Compound; Space group; Method; Result
rhombohedral ThHfCo2H6; #166; DFT (r2SCAN); "field gradient Vzz (Th) -16.8 ×10²¹ V/m²; field gradient's asymmetry (Th) 0.00; quadrupole coupling size (Th) 1262 MHz; highest NQR line (Th) 379 MHz; field gradient Vzz (Hf) 12.1 ×10²¹ V/m²; field gradient's asymmetry (Hf) 0.00"
rhombohedral La7RhCl12; #148; r2SCAN+rVV10; "field gradient Vzz (Rh) 0.52 ×10²¹ V/m²; field gradient's asymmetry (Rh) 0.00"
trigonal Cr2AsTe6; #162; r2SCAN+rVV10; "field gradient Vzz (Cr) 0.92 ×10²¹ V/m²; field gradient's asymmetry (Cr) 0.00; quadrupole coupling size (Cr) 3.35 MHz; highest NQR line (Cr) 1.68 MHz; field gradient Vzz (As) 0.75 ×10²¹ V/m²; field gradient's asymmetry (As) 0.00"
orthorhombic Ti2CuSi4; #63; DFT (r2SCAN); "field gradient Vzz (Cu) 1.29 ×10²¹ V/m²; field gradient's asymmetry (Cu) 0.06; quadrupole coupling size (Cu) 6.87 MHz; highest NQR line (Cu) 3.44 MHz"
hexagonal Y6AgGe2; #189; DFT (r2SCAN); "field gradient Vzz (Ag) 8.25 ×10²¹ V/m²; field gradient's asymmetry (Ag) 0.00; field gradient Vzz (Ge) 3.88 ×10²¹ V/m²; field gradient's asymmetry (Ge) 0.00; quadrupole coupling size (Ge) 18.4 MHz; highest NQR line (Ge) 3.06 MHz"
SrCa3Rh; P-1; DFT (r2SCAN); "field gradient Vzz (Sr) -2.75 ×10²¹ V/m²; field gradient's asymmetry (Sr) 0.25; quadrupole coupling size (Sr) 20.3 MHz; highest NQR line (Sr) 3.36 MHz; field gradient Vzz (Rh) 2.46 ×10²¹ V/m²; field gradient's asymmetry (Rh) 0.60"
orthorhombic Y3SiO; #62; DFT (r2SCAN); "field gradient Vzz (Si) -1.82 ×10²¹ V/m²; field gradient's asymmetry (Si) 0.88; field gradient Vzz (O) 1.78 ×10²¹ V/m²; field gradient's asymmetry (O) 0.64; quadrupole coupling size (O) 1.10 MHz; highest NQR line (O) 0.310 MHz"
ScMn3Pt4; Pmma; DFT (r2SCAN); "field gradient Vzz (Sc) -1.77 ×10²¹ V/m²; field gradient's asymmetry (Sc) 0.21; quadrupole coupling size (Sc) 9.43 MHz; highest NQR line (Sc) 2.01 MHz"
trigonal Hf2Zr3N4; #164; DFT (r2SCAN); "field gradient Vzz (Hf) 1.42 ×10²¹ V/m²; field gradient's asymmetry (Hf) 0.00; quadrupole coupling size (Hf) 116 MHz; highest NQR line (Hf) 24.8 MHz"
triclinic silver(II) triflate (AgC2S2O6F6); #2; r2SCAN+rVV10; "field gradient Vzz (Ag) -15.4 ×10²¹ V/m²; field gradient's asymmetry (Ag) 0.07; field gradient Vzz (C) -2.99 ×10²¹ V/m²; field gradient's asymmetry (C) 0.00; field gradient Vzz (S) 1.49 ×10²¹ V/m²; field gradient's asymmetry (S) 0.93"
tetragonal PdPb2; #140; DFT (r2SCAN); "field gradient Vzz (Pd) -4.54 ×10²¹ V/m²; field gradient's asymmetry (Pd) 0.00; quadrupole coupling size (Pd) 72.4 MHz; highest NQR line (Pd) 21.7 MHz; field gradient Vzz (Pb) -11.1 ×10²¹ V/m²; field gradient's asymmetry (Pb) 1"
α′-europium orthosilicate; -; DFT (r2SCAN); "field gradient Vzz (Si) 1.24 ×10²¹ V/m²; field gradient's asymmetry (Si) 0.84"
Ca2Rh2Al; Immm; DFT (r2SCAN); "field gradient Vzz (Ca) -3.20 ×10²¹ V/m²; field gradient's asymmetry (Ca) 0.30; quadrupole coupling size (Ca) 3.15 MHz; highest NQR line (Ca) 0.669 MHz; field gradient Vzz (Rh) -13.2 ×10²¹ V/m²; field gradient's asymmetry (Rh) 0.15"
Ca8AuGa2; C2/m; DFT (r2SCAN); "field gradient Vzz (Ga) -5.02 ×10²¹ V/m²; field gradient's asymmetry (Ga) 0.58; quadrupole coupling size (Ga) 20.8 MHz; highest NQR line (Ga) 10.9 MHz"
Sr2YZn6; P6/mmm; DFT (r2SCAN); "field gradient Vzz (Zn) 6.69 ×10²¹ V/m²; field gradient's asymmetry (Zn) 0.27; quadrupole coupling size (Zn) 19.7 MHz; highest NQR line (Zn) 5.84 MHz"
tetragonal La5PdIn4; #123; DFT (r2SCAN); "field gradient Vzz (Pd) 0.97 ×10²¹ V/m²; field gradient's asymmetry (Pd) 0.00; quadrupole coupling size (Pd) 15.4 MHz; highest NQR line (Pd) 4.63 MHz"